Computed values

[optB86b-vdW] WAsBr (#164): volume of the unit cell (6 atoms) = 121.5 Å³
[MACE-MPA-0+D3(BJ) (machine-learned potential)] hafnium tin oxide HfSnO4 (#65): volume of the unit cell (12 atoms) = 150.1 Å³
[r2SCAN meta-GGA] potassium iridium germanide KIr2Ge2 (#139): volume of the unit cell (Z = 2) = 197.4 Å³
[r2SCAN meta-GGA] palladium hafnium oxide Pd2HfO5 (#4): volume of the unit cell (Z = 4) = 377.9 Å³
[DFT (PBEsol)] Hf-Ti-Pt-In compound HfTi3Pt18In2 (#107): volume of the unit cell (48 atoms) = 735.8 Å³
[Hartree-Fock+SOC] Cd2Zn3SSe4 (#160): volume of the unit cell (hexagonal axes) = 805.4 Å³, number of formula units Z = 3
[r2SCAN meta-GGA] Ta3Ge4Si2 (#5): volume of the unit cell = 278.9 Å³, number of atoms in the cell = 18
[r²SCAN+rVV10] Sn2TeCl2 (#166): volume of the unit cell (hexagonal axes) = 454.5 Å³, number of formula units Z = 3
[MACE-MPA-0 (machine-learned potential)] CaZnAsI (Pmm2): volume of the unit cell = 139.5 Å³, number of atoms in the cell = 4
[vdW-DF3-opt1] LaRuGeSi (#11): volume of the unit cell (Z = 2) = 155.7 Å³, volume per atom = 19.46 Å³
[DFT (PBEsol)] Sr2RhCoSi2 (P-4m2): volume of the unit cell = 136.4 Å³, number of atoms in the cell = 6
[r²SCAN+rVV10] LiF (I4/mmm): volume of the unit cell = 78.30 Å³, number of formula units Z = 4
[DFT (PBEsol)] rubidium thallium iodide RbTl3I4 (#65): volume of the unit cell (Z = 2) = 682.5 Å³
[HSE06 hybrid DFT] Y-Pb compound Y5Pb3 (#193): volume of the unit cell = 468.5 Å³, number of atoms in the cell = 16, volume per atom = 29.28 Å³
[r²SCAN+rVV10] Bi4B6O15 (#15): volume of the unit cell = 1019 Å³, number of formula units Z = 4, volume per atom = 10.19 Å³
[DFT-LDA] Sc2Co2MnRuGe4 (#21) (remark: not the ground state; doubtful): volume of the unit cell (Z = 2) = 297.2 Å³, volume per atom = 14.86 Å³
[DFT (PBEsol)] magnesium zinc sulfide MgZnS2 (#156): volume of the unit cell = 83.46 Å³, number of atoms in the cell = 4
[GFN1-xTB (tight binding)] Ag9Pd (P4/m): volume of the unit cell (Z = 1) = 185.9 Å³
[r2SCAN meta-GGA] Li2HPS4 (#1): volume of the unit cell = 150.7 Å³, number of atoms in the cell = 8
[r2SCAN meta-GGA] CuHgSbSe3 (#36): volume of the unit cell (24 atoms) = 637.4 Å³, volume per atom = 26.56 Å³
[r2SCAN meta-GGA] titanium molybdenum boride TiMoB4 (#71): volume of the unit cell = 102.8 Å³, number of formula units Z = 2
[DFT (PBE)] Y-Fe-Bi compound Y3Fe3Bi4 (#43): volume of the unit cell (80 atoms) = 1930 Å³, volume per atom = 24.13 Å³
[r²SCAN+SOC] Hf-Zr-Ti-Ag compound Hf3Zr2TiAg6 (#35): volume of the unit cell (24 atoms) = 458.9 Å³
[DFT (PBEsol)] titanium tin gallium oxide Ti5SnGa2O2 (#38): volume of the unit cell = 289.5 Å³, number of atoms in the cell = 20